DFT results

SrMgVF6 (#163) (absolute temperature 600 K) was studied in r2SCAN+U, where its lattice thermal conductivity within one 100 nm grain (a) equals 2.0 W/(m K), its lattice thermal conductivity within one 100 nm grain (b) equals 2.0 W/(m K) and its lattice thermal conductivity within one 100 nm grain (c) equals 1.6 W/(m K).

Within DFT-r2SCAN, BiPt3O8 (#186) (absolute temperature 600 K) (remark: metallic, and in good metals electrons carry most of the heat; the lattice part leaves out scattering by electrons, so may be too high) is found to have a lattice thermal conductivity within one 100 nm grain (a) of 6.2 W/(m K), a lattice thermal conductivity within one 100 nm grain (b) of 6.2 W/(m K) and a lattice thermal conductivity within one 100 nm grain (c) of 1.5 W/(m K).

Within DFT-r2SCAN, SrTiIrO6 (P312) (at 300 K) is found to have a lattice thermal conductivity within one 100 nm grain (a) of 3.2 W/(m K), a lattice thermal conductivity within one 100 nm grain (b) of 3.2 W/(m K) and a lattice thermal conductivity within one 100 nm grain (c) of 1.9 W/(m K).

Within r2SCAN+U, ZnNiFeF6 (#102) (absolute temperature 300 K) is found to have a lattice thermal conductivity within one 100 nm grain (a) of 5.3 W/(m K), a lattice thermal conductivity within one 100 nm grain (b) of 5.3 W/(m K) and a lattice thermal conductivity within one 100 nm grain (c) of 6.2 W/(m K).